First-principles data

GaInAu in F4̄3m by r2SCAN → gallium 4s occupation number per atom 1.3, band center ε_4s − EF of occupied Ga states -5.95 eV, gallium 4p occupation number per atom 2.1, band center ε_4p − EF of occupied Ga states -3.57 eV
ZnTbSbO in P4/nmm by PBEsol, with the gap widened to HSE06's (remark: 4f levels left out) → high-frequency dielectric constant with the band gap corrected to the HSE06 value 11.5, static dielectric constant ε0 with a scissor correction to the HSE06 gap 30.4
PtRh₄Mg₅ in P4/mmm by r2SCAN → worst-axis ρ0λ 18.0 ×10⁻¹⁶ Ω m²
Rh₃Te₂/zinc oxide (0001) interface by r2SCAN → interface energy per unit area 1.17 J/m^2
La₆P₂Se₃S in C2/m by r2SCAN+rVV10 → DOS at EF 0.40 per eV per atom
GaZn₃Hf₂ in Fmmm by r2SCAN → volume 16.5 Å³/atom
uranium diarsenide (UAs₂) in P4/nmm, (101)-oriented surface, terminated by As over As and U by r2SCAN → E_surf 1.08 J/m^2
Mg₃K₂Br₈ in C2/m by r2SCAN+rVV10 → calculated band-gap energy 4.69 eV
Cs2ZrBr5Cl in I4mm by r2SCAN+rVV10 → ΔHf -2.00 eV atom⁻¹
InBa₂Si in Amm2 by r2SCAN (remark: metallic, and in good metals electrons carry most of the heat) → ratio of bulk to shear moduli (K/G) 1.59, speed of longitudinal sound waves 3.36 km s⁻¹, vt 1.97 km s⁻¹, mean sound speed 2.18 km s⁻¹, Debye temperature θD 195 K, amorphous limit of the lattice thermal conductivity 0.37 W m-1 K-1
FeZr₂ in C2/m by r2SCAN → mean Fe spin magnetic moment including the spin polarization it induces 0.97 μ_B
Cr₄GaLiSe₈ in F4̄3m by r2SCAN → shear modulus 31.5 GPa, Young's modulus (Y) 81.4 GPa, Poisson's ratio ν 0.29, ρ 5.15 g/cm^3, bulk modulus B 65.5 GPa, universal elastic anisotropy index 0.31